DFT results

r2SCAN+rVV10 gives Hf2MoO6 (No. 14) a shear modulus of 113 GPa and a Young's modulus of 295 GPa.
r²SCAN predicts that PdTi8As4Te8 (No. 156) has a shear modulus of 25 GPa and a Young's modulus of 64 GPa.
r2SCAN+rVV10 predicts that CuSn(OH)6 (No. 2) has a shear modulus of 39 GPa and a Young's modulus of 100 GPa.
r2SCAN+rVV10 gives Ba3In2Se6 (No. 15) a shear modulus of 16.2 GPa, a Young's modulus of 41.5 GPa, a Poisson ratio of 0.28, a density of 5.31 g/cm³, a hydrostatic bulk modulus of 30.9 GPa and a universal anisotropy index of 0.62.
r²SCAN gives BaCdPF (P4/nmm) a shear modulus of 29.2 GPa, a Young's modulus of 73.9 GPa, a Poisson ratio of 0.27, a density of 5.53 g/cm³, a hydrostatic bulk modulus of 52.0 GPa and a universal anisotropy index of 0.36.
r²SCAN predicts that Ni3Pd3S8 (No. 166) has a shear modulus of 30.8 GPa, a Young's modulus of 85.0 GPa, a Poisson ratio of 0.38, a density of 5.40 g/cm³, a hydrostatic bulk modulus of 115 GPa and a universal anisotropy index of 0.06.
r²SCAN gives Mn13Pd7Si (No. 44) a shear modulus of 43 GPa and a Young's modulus of 114 GPa.
r²SCAN gives tungstic oxide (No. 147) a shear modulus of 26 GPa and a Young's modulus of 69 GPa.